DFT results

* tetragonal Cu<sub>2</sub>MoSe<sub>4</sub> (space group P-42m), at 300 K: r²SCAN+rVV10 frequency below which heat is carried (50%) 41 cm-1, frequency below which heat is carried (90%) 89 cm-1
* LuZnSn (space group P63mc): DFT-r2SCAN formation energy -0.47 eV per atom